Task: estimate the r2SCAN meta-GGA result for Ti6RhPt5 (space group #12).
Answer: ⟨q_Bader⟩(Ti) 1.41 e, ⟨q_Bader⟩(Rh) -1.10 e and ⟨q_Bader⟩(Pt) -1.47 e

Task: estimate the r2SCAN meta-GGA result for Mg5Pd2In5 (space group #12).
Answer: ⟨q_Bader⟩(Mg) 1.47 e, ⟨q_Bader⟩(Pd) -1.83 e and ⟨q_Bader⟩(In) -0.74 e

Task: estimate the r²SCAN+rVV10 result for scandium thiophosphate (ScPS4) (space group #2).
Answer: ⟨q_Bader⟩(Sc) 1.87 e, ⟨q_Bader⟩(P) 1.61 e and ⟨q_Bader⟩(S) -0.87 e

Q: What does r2SCAN meta-GGA give for Ni2Pd4Zn (space group C2/m)?
A: The ⟨q_Bader⟩(Ni) is 0.26 e, the ⟨q_Bader⟩(Pd) is -0.26 e and the ⟨q_Bader⟩(Zn) is 0.53 e.

Q: What does r2SCAN meta-GGA give for MgAg2Zn2 (space group #127)?
A: The ⟨q_Bader⟩(Mg) is 1.51 e, the ⟨q_Bader⟩(Ag) is -0.75 e and the ⟨q_Bader⟩(Zn) is -0.01 e.

Q: What does r2SCAN meta-GGA give for Pd3Pt3In2 (space group #47)?
A: The ⟨q_Bader⟩(Pd) is -0.18 e, the ⟨q_Bader⟩(Pt) is -0.50 e and the ⟨q_Bader⟩(In) is 1.01 e.

Q: What does r2SCAN meta-GGA give for Pb3(SeO3)2I2 (space group #15)?
A: The ⟨q_Bader⟩(Pb) is 1.38 e, the ⟨q_Bader⟩(Se) is 2.01 e, the ⟨q_Bader⟩(I) is -0.58 e and the ⟨q_Bader⟩(O) is -1.17 e.

Q: What does r2SCAN meta-GGA give for Mg3Rh3In2 (space group #47)?
A: The ⟨q_Bader⟩(Mg) is 1.55 e, the ⟨q_Bader⟩(Rh) is -1.48 e and the ⟨q_Bader⟩(In) is -0.11 e.

Task: estimate the r2SCAN meta-GGA result for Pd2Cu (space group #139).
Answer: ⟨q_Bader⟩(Pd) -0.13 e and ⟨q_Bader⟩(Cu) 0.26 e

Q: What does r²SCAN+rVV10 give for dithiobiurea (C2H6N4S2) (space group #15)?
A: The ⟨q_Bader⟩(C) is 0.88 e, the ⟨q_Bader⟩(H) is 0.48 e, the ⟨q_Bader⟩(N) is -1.09 e and the ⟨q_Bader⟩(S) is -0.13 e.

Task: estimate the r²SCAN+rVV10 result for Dy4Po3S4 (space group #12).
Answer: ⟨q_Bader⟩(Dy) 1.88 e, ⟨q_Bader⟩(Po) -0.77 e and ⟨q_Bader⟩(S) -1.31 e

Task: estimate the r2SCAN meta-GGA result for ZnCrSnSe4 (space group #74).
Answer: ⟨q_Bader⟩(Zn) 0.84 e, ⟨q_Bader⟩(Cr) 1.24 e, ⟨q_Bader⟩(Sn) 1.23 e and ⟨q_Bader⟩(Se) -0.83 e

Q: What does r2SCAN meta-GGA give for Mg3Ag2Al4 (space group #12)?
A: The ⟨q_Bader⟩(Mg) is 1.50 e, the ⟨q_Bader⟩(Ag) is -1.73 e and the ⟨q_Bader⟩(Al) is -0.26 e.

Task: estimate the r2SCAN meta-GGA result for Sc2Ni3Ge (space group R-3m).
Answer: ⟨q_Bader⟩(Sc) 1.51 e, ⟨q_Bader⟩(Ni) -0.79 e and ⟨q_Bader⟩(Ge) -0.65 e

Task: estimate the r2SCAN meta-GGA result for Y2TaIr4Ge3 (space group #115).
Answer: ⟨q_Bader⟩(Y) 1.81 e, ⟨q_Bader⟩(Ta) 1.35 e, ⟨q_Bader⟩(Ir) -1.35 e and ⟨q_Bader⟩(Ge) 0.14 e

Q: What does r2SCAN meta-GGA give for SrBiCuS3 (space group #62)?
A: The ⟨q_Bader⟩(Sr) is 1.53 e, the ⟨q_Bader⟩(Bi) is 1.39 e, the ⟨q_Bader⟩(Cu) is 0.42 e and the ⟨q_Bader⟩(S) is -1.11 e.